Q: What does a photovoltaic cell's simulation (drift-diffusion, with HSE06's gap and AMSET on r2SCAN's bands) give for SrNaAsS₄ in Ama2, #40?
A: The cell efficiency under the laser at 405 nm is 11.4 %, the fill factor under the laser at 405 nm is 51 %, the short-circuit current per watt under the laser at 405 nm is 105 mA/W and the open-circuit voltage under the laser at 405 nm is 2.13 V.